DFT results

r²SCAN+rVV10 run on Imm2 Cu2SnTe3(010) on Pnma YCuS2(100), fit 2 finished: shortest interatomic distance across the interface = 2.31 angstrom, interface dipole potential = -0.396 eV
r²SCAN+rVV10 run on P21/c MoO2(010) on P-3m1 CaMg2Bi2(0001) finished: shortest interatomic distance across the interface = 1.97 angstrom
r²SCAN+rVV10 run on P63/mmc Re (10-10) on a Pnma BeAl2O4 (100) substrate finished: shortest interatomic distance across the interface = 2.17 angstrom, interface dipole potential = 1.08 eV
r²SCAN+rVV10 run on Fm-3m Au (111) on a Fm-3m CaO (100) substrate finished: shortest interatomic distance across the interface = 3.06 angstrom, interface dipole potential = 1.63 eV
r²SCAN+rVV10 run on P-62m Pd2Si (11-21) on a R-3m LiCoO2 (0001) substrate finished: shortest interatomic distance across the interface = 2.74 angstrom, interface dipole potential = 2.79 eV
r²SCAN+rVV10 run on I4/mmm Ba2ZnN2 (001) on a P4/nmm AgLaOS (001) substrate finished: shortest interatomic distance across the interface = 2.18 angstrom, interface dipole potential = -1.50 eV
r²SCAN+rVV10 run on Pmmn Cu3Al(001) on Pna21 MgSiN2(120) finished: shortest interatomic distance across the interface = 1.82 angstrom, interface dipole potential = 0.0567 eV
r²SCAN+rVV10 run on P21/m MoTe2 (001) on an I4/mmm Ca4Sb2O (001) substrate finished: shortest interatomic distance across the interface = 3.23 angstrom, interface dipole potential = 0.55 eV
r²SCAN+rVV10 run on Fm-3m Yb (110) on a Fd-3m La2Hf2O7 (110) substrate finished: shortest interatomic distance across the interface = 2.16 angstrom, interface dipole potential = 0.76 eV
r²SCAN+rVV10 run on P-3m1 PtTe2(0001) on C2/m CuNbO3(110) finished: shortest interatomic distance across the interface = 2.74 angstrom, interface dipole potential = -0.193 eV
r²SCAN+rVV10 run on Pmmn Cu3Sn (001) on an I41md NbAs (001) substrate finished: shortest interatomic distance across the interface = 2.55 angstrom
r²SCAN+rVV10 run on P-6m2 LiPd(0001) on P-3m1 PtS2(0001) finished: shortest interatomic distance across the interface = 2.18 angstrom, interface dipole potential = -1.49 eV
r²SCAN+rVV10 run on Fddd BaAu2P4 (001) on a P63mc CdSe (10-10) substrate finished: shortest interatomic distance across the interface = 2.31 angstrom
r²SCAN+rVV10 run on Pm-3m LaPb3 (110) on a F-43m ZnSe (110) substrate finished: shortest interatomic distance across the interface = 2.79 angstrom, interface dipole potential = -1.35 eV
r²SCAN+rVV10 run on Cmcm TiSi2(010) on R-3c ScBO3(10-14) finished: shortest interatomic distance across the interface = 2.00 angstrom, interface dipole potential = 0.84 eV
r²SCAN+rVV10 run on Fm-3m TiC(100) on Fd-3m Si(100) finished: shortest interatomic distance across the interface = 1.86 angstrom, interface dipole potential = 0.06 eV
r²SCAN+rVV10 run on Fd-3m ZnCr2O4 (100) on a R-3 Ba2BiSbO6 (01-12) substrate, fit 3 finished: shortest interatomic distance across the interface = 1.80 angstrom
r²SCAN+rVV10 run on C2/m TiO(20-1) on F-43m InAs(110) finished: shortest interatomic distance across the interface = 2.50 angstrom, interface dipole potential = -1.81 eV
r²SCAN+rVV10 run on I4/mmm La2BiO2 (103) on a P-4m2 AlInP2 (100) [zincblende (110)] substrate finished: shortest interatomic distance across the interface = 1.79 angstrom, interface dipole potential = -1.61 eV
r²SCAN+rVV10 run on I4/mmm TiAl3 (112) on a 4H SiC (11-20) substrate finished: shortest interatomic distance across the interface = 2.06 angstrom, interface dipole potential = -0.82 eV
r²SCAN+rVV10 run on R3c BiAlO3 (11-20) on a C2/c Nb2O5 (100) substrate finished: shortest interatomic distance across the interface = 1.82 angstrom
r²SCAN+rVV10 run on Ima2 Sr2In2O5 (100) on a Fm-3m NaBr (100) substrate finished: shortest interatomic distance across the interface = 2.21 angstrom
r²SCAN+rVV10 run on I41md TaAs(001) on Fm-3m Cu(111), fit 4 finished: shortest interatomic distance across the interface = 2.47 angstrom, work function of TaAs minus that of Cu = -0.550 eV
r²SCAN+rVV10 run on Fm-3m Cu (100) on an I4/mmm SnF4 (001) substrate finished: shortest interatomic distance across the interface = 2.16 angstrom, interface dipole potential = -2.34 eV